Computed values

Calculations on SmYGeI2 (P3m1) with r2SCAN+rVV10 (remark: 4f levels left out) yield an energy per unit area required to peel a layer from the bulk of 13.6 meV/Å^2, an E<sub>exfol</sub>/atom of 42 meV/atom, an exfoliation energy relative to a lower-energy bulk stacking of 13.9 meV/Å^2 and a vacuum level shift ΔE<sub>vac</sub> across the layer of 0.15 eV.

Calculations on Mo1 Ta2 Te6 (C2/m, No. 12) with r2SCAN+D4 yield an energy per unit area required to peel a layer from the bulk of 18.75 meV/Å^2.

Calculations on C8H6Br2CdN4 (Cmcm) with r2SCAN+rVV10 yield an energy per unit area required to peel a layer from the bulk of 25.8 meV/Å^2, an E<sub>exfol</sub>/atom of 56 meV/atom, a monolayer ionization potential of 5.31 eV, an electron affinity of the monolayer of 4.56 eV and a layer thickness between outermost atomic planes of 4.77 angstrom.

Calculations on C2H3BF4LiN (P21/c) with r2SCAN+rVV10 yield an energy per unit area required to peel a layer from the bulk of 16.5 meV/Å^2, an E<sub>exfol</sub>/atom of 24 meV/atom, a monolayer ionization potential of 8.61 eV, an electron affinity of the monolayer of 0.69 eV and a layer thickness between outermost atomic planes of 6.68 angstrom.